DFT (PBEsol) predicts that monoclinic ScInAl6N8 (Cm) has a cell volume V of 367.2 Å³ and a number of formula units Z of 2.
hybrid DFT (HSE06) gives hexagonal Zr3C2P (P63/mmc) a cell volume V of 176.0 Å³, a number of formula units Z of 2 and a volume per atom of 14.67 Å³.
hybrid DFT (HSE06) gives wadeite (K2ZrSi3O9) a cell volume V of 429.6 Å³, a number of atoms in the cell of 30 and a volume per atom of 14.32 Å³.
DFT (LDA) predicts that tetragonal AgCu2PSe4 (I-42m) has a cell volume V of 340.2 Å³ and a number of formula units Z of 2.